Formula	Space group	Theory	Remark	Net moment [μB/formula unit]
Sb3Sr4	I-43d, No. 220	r2SCAN	-	0.00
Li12Mn4O11S	Amm2, No. 38	PBEsol	not the ground state	15.54
RhSi3Sr	I4mm, No. 107	r2SCAN	-	0.00
BiCsSn	P6_3mc, No. 186	r2SCAN	-	0.00
MoWIn2O8	P-1	r2SCAN-L	another spin order may be lower	1.96
Fe3Mn4Ni	I4/mmm, No. 139	r2SCAN	another spin order may be lower	14.02
B2IrPt2	P6_3/mmc, No. 194	r2SCAN	-	0.00
Mn2SeTe	P4mm, No. 99	LDA	another spin order may be lower	2.74
GeHgMn2Ni4	R-3m, No. 166	r2SCAN	another spin order may be lower	9.47
Au3K6S2	Immm, No. 71	r2SCAN	-	0.00
GeP	R3m, No. 160	r2SCAN	-	0.00
BiO6RuV2	R3, No. 146	revTPSS	not the ground state	0.26
La3BiO3	C2/m	r2SCAN	-	0.00
AgCuHgSnTe4	I-4, No. 82	HSE06+D3	-	0.00
BBiNi2O10P2	P2_1/m, No. 11	r2SCAN+U	-	0.00
CrRu2Os2	P63/mmc	r2SCAN	-	0.00